Simulation summary

fcc Ni(100)/tetragonal PrOCl(001) by r2SCAN+rVV10 -> minimum atom–atom distance between film and substrate 2.35 angstrom, interfacial dipole 0.72 eV
Li3SbSe3 [#161] by r²SCAN -> volume per atom 23.0 Å³/atom